First-principles data

Formula, Symmetry, Theory, Volume-normalized absorption cross section of a small nanosphere in water (400–700 nm) [μm²/μm³], Volume-normalized absorption cross section of a small nanosphere in water (700–1350 nm) [μm²/μm³]
Ni5AlP2, #71, r²SCAN, 23, 5.0
Pd5Au6, #65, r²SCAN, 20, 5.2
hafnium, #63, r²SCAN, 13, 4.7
La4Rh8P9, #63, r²SCAN, 14, 5.0
TaPd2Au6, #12, r²SCAN, 10, 4.6
YZn11Si, C2/m, r²SCAN, 7.5, 2.8
Sc2Rh5SnSi2, #127, r²SCAN, 15, 4.7
IrPd2In3, #65, r²SCAN, 23, 7.5